Simulation summary

Task: estimate the PBE result for AgPb (P4/mmm) (remark: doubtful: it includes the strain energy of another functional's geometry).
Answer: energy of mixing from Pb and Ag in the Fm-3m structure 96.34 meV/atom